Within r²SCAN, KB3O5 (C2/c, monoclinic) is found to have a total spin moment of 0.00 μB/formula unit.
La3Mg4Cd4 (R-3m, rhombohedral) was studied in r²SCAN, where its total magnetic moment per formula unit equals 0.00 μB.
PrSbTe (P4/nmm) was studied in GGA-PBE (remark: other calculations of this phase find no net moment), where its total magnetic moment per formula unit equals 1.88 μ_B.
TiAl4C4 (R-3m, rhombohedral) was studied in r²SCAN, where its total magnetic moment equals 0.00 μB per formula unit.